Simulation summary

Crystal, Symmetry, Case, Theory, Phononic thermal diffusivity [mm²/s], Constant-volume heat capacity [MJ/(m³ K)]
CCaCsFO3, P-62m, T = 300 K, DFT (r2SCAN), 0.92, 1.88